compound, system, functional, remark, "std. dev. over sites, vertical level vs. VBM, 0 → -1 [eV]"
O₆₆.₆₇Si₁₆.₆₇Zr₁₆.₆₇ glass, B incorporated on the Si site, hybrid DFT (HSE06), this method missed its lab check; a learned potential made the glass, 0.62